V$_2$MoS$_6$ [C2/m, No. 12]; r2SCAN+rVV10; shear modulus: 27.7 GPa; Young's modulus: 69.1 GPa; Poisson ratio: 0.25; density: 4.04 g/cm³; hydrostatic bulk modulus: 39.0 GPa; universal anisotropy index: 6.4
AgCuSb2Se4 [C2]; r2SCAN+rVV10; shear modulus: 14.1 GPa; Young's modulus: 37.5 GPa; Poisson ratio: 0.33; density: 6.19 g/cm³; hydrostatic bulk modulus: 27.6 GPa; universal anisotropy index: 3.4